DFT results

cubic ScIrCoGa (F-43m, cubic) | BEEF-vdW | volume of the conventional unit cell (16 atoms) 233.1 Å³
Hf2Zr2Mo3Mn5 (P-6m2) | DFT-r2SCAN | volume of the conventional unit cell (12 atoms) 204.2 Å³ | volume per atom 17.02 Å³
ZrOTe (P4/nmm) | DFT-r2SCAN | volume of the conventional unit cell 124.0 Å³ | number of formula units Z 2 | volume per atom 20.67 Å³
Ca3Fe5Sn3O16 (Pm) | r²SCAN+U | volume of the conventional unit cell (Z = 1) 313.2 Å³ | volume per atom 11.60 Å³
rhombohedral Al2Se2Te (R-3m, rhombohedral) | PBE+D3(BJ) | volume of the conventional unit cell (hexagonal axes, Z = 3) 341.5 Å³ | volume per atom 22.76 Å³
Th2HfTe6 (P-31m) | r²SCAN+rVV10 | volume of the conventional unit cell (9 atoms) 332.8 Å³ | volume per atom 36.98 Å³
hexagonal Sc2Re3Al (P6_3/mmc, hexagonal) | DFT-r2SCAN | volume of the conventional unit cell (12 atoms) 204.5 Å³
orthorhombic YSc2BN4 (Pmmm, orthorhombic) | PET-OMat-S (machine-learned potential) | volume of the conventional unit cell (Z = 1) 88.51 Å³
Fe2SiO4 (Pnma) | r²SCAN+U | volume of the conventional unit cell 309.7 Å³ | number of atoms in the cell 28
triclinic CuTeCl5 (P-1, triclinic) | r²SCAN+U+rVV10 | volume of the conventional unit cell (14 atoms) 354.5 Å³
tetragonal BaZn8S9 (P-4m2, tetragonal) | DFT-r2SCAN | volume of the conventional unit cell 368.1 Å³ | number of formula units Z 1
rhombohedral BaPb3 (R-3m, rhombohedral) | DFT-r2SCAN | volume of the conventional unit cell (hexagonal axes) 1233 Å³ | number of atoms in the cell 36
Cs3Au2Br (P4/mmm) | r²SCAN+D3(BJ) | volume of the conventional unit cell (6 atoms) 229.6 Å³ | volume per atom 38.27 Å³
Mg3Hg3Se5Te (P3m1) | PET-OMAD-S (machine-learned potential) | volume of the conventional unit cell (12 atoms) 340.9 Å³ | volume per atom 28.41 Å³
orthorhombic Sr2AgAuAsPO8 (Amm2, orthorhombic) | PBEsol+D3(BJ) | volume of the conventional unit cell 397.1 Å³ | number of atoms in the cell 28 | volume per atom 14.18 Å³
trigonal ZrRuCl6 (P31m, trigonal) | r²SCAN+rVV10 | volume of the conventional unit cell 196.0 Å³ | number of formula units Z 1
C9H12N4S (P-1) | r²SCAN+rVV10 | volume of the conventional unit cell 469.0 Å³ | number of formula units Z 2
trigonal Zn4S3Te (P3m1, trigonal) | DFT-PBEsol | volume of the conventional unit cell 170.2 Å³ | number of formula units Z 1
orthorhombic MnLi4Au (Cmmm, orthorhombic) | DFT-PBEsol (remark: not the ground state) | volume of the conventional unit cell 181.5 Å³ | number of atoms in the cell 12
orthorhombic ordered Ge0.875Si0.125 (Amm2, orthorhombic) | SevenNet-l3i5 (machine-learned potential) | volume of the conventional unit cell (16 atoms) 372.3 Å³
tetragonal InGa6As7 (I-4m2, tetragonal) | DFT-r2SCAN | volume of the conventional unit cell 658.7 Å³ | number of atoms in the cell 28
monoclinic SnGe8C (Cm, monoclinic) | DFT-HSE06 | volume of the conventional unit cell 428.2 Å³ | number of atoms in the cell 20
K5Ti6Te12 (P1) | r²SCAN+rVV10 | volume of the conventional unit cell (Z = 1) 842.9 Å³
Ga3AlP2As2 (Cm) | MACE-MPA-0 (machine-learned potential) | volume of the conventional unit cell 354.4 Å³ | number of formula units Z 2
A15 Ti3Ir (Pm-3n, cubic) | DFT-PBEsol | volume of the conventional unit cell (Z = 2) 121.7 Å³
rhombohedral BiCuP2Se6 (R-3, rhombohedral) | r²SCAN+rVV10 | volume of the conventional unit cell (hexagonal axes) 1513 Å³ | number of atoms in the cell 60
hexagonal Ti2Ta2SiB6 (P-6m2, hexagonal) | DFT-r2SCAN | volume of the conventional unit cell 110.2 Å³ | number of atoms in the cell 11
orthorhombic Ti2Nb3B6 (Cmmm, orthorhombic) | DFT-r2SCAN | volume of the conventional unit cell 230.1 Å³ | number of formula units Z 2 | volume per atom 10.46 Å³
trigonal Tl2CaS2 (P-3m1, trigonal) | DFT-r2SCAN | volume of the conventional unit cell 142.7 Å³ | number of formula units Z 1
orthorhombic Mn5Co3 (Cmmm, orthorhombic) | DFT-r2SCAN | volume of the conventional unit cell (16 atoms) 196.0 Å³
PbSe4 (P21) | r²SCAN+rVV10 | volume of the conventional unit cell 566.4 Å³ | number of formula units Z 4
tetragonal Ga4AlSb5 (I-4, tetragonal) | DFT-r2SCAN | volume of the conventional unit cell 579.3 Å³ | number of formula units Z 2 | volume per atom 28.96 Å³